Simulation summary

## Sm<sub>2</sub>Ru<sub>2</sub>O<sub>7</sub> (No. 227)
r2SCAN results
K<sub>0</sub>: 206 GPa

## Ba<sub>5</sub>Ti<sub>2</sub>N<sub>6</sub> (No. 2)
r2SCAN results
Ba RMS displacement per axis at 0 K: 0.039 Å
Ti RMS displacement per axis at 0 K: 0.039 Å
N RMS displacement per axis at 0 K: 0.067 Å